When molybdenum niobium sulfide (MoNbS4) (#65) is calculated with r2SCAN meta-GGA, the unit cell volume is 233.0 Å³ and the number of atoms in the cell is 12.

When strontium calcium ruthenium oxide (SrCaRu2O6) (#121) is calculated with PET-OMat-S (machine-learned potential), the volume of the unit cell is 241.0 Å³ and the number of formula units Z is 2.

When rubidium strontium osmium oxide (RbSrOsO4) (#129) is calculated with r2SCAN meta-GGA, the cell volume (14 atoms) is 206.4 Å³.

When copper gold oxide (Cu2Au4O3) (#5) is calculated with r2SCAN meta-GGA, the volume of the conventional unit cell is 1191 Å³ and the number of atoms in the cell is 90.

We ran AM05 on HfSi2O6 (#5) and found that its cell volume V (18 atoms) is 266.8 Å³.

When titanium carbide (Ti3C) (#71) is calculated with r2SCAN meta-GGA, the cell volume V (Z = 2) is 116.8 Å³.

When SrLiSbTe3 (#11) is calculated with HSE06 hybrid DFT, the unit cell volume is 382.8 Å³ and the number of formula units Z is 2.

When cesium potassium magnesium bromide (CsK3MgBr6) (#167) is calculated with r2SCAN+rVV10, the cell volume V (hexagonal axes) is 2230 Å³, the number of atoms in the cell is 66 and the volume per atom is 33.79 Å³.